| Formula | Symmetry | System | Functional | Remark | Average distance from the dopant site to its 12 nearest neighbors [Å] |
|---|---|---|---|---|---|
| cubic BaZrO3 | Pm-3m | Li substituting for Ba, 1 in 7 | LDA | doubtful: the result may have an error that comes from the set-up or the analysis | 2.804 |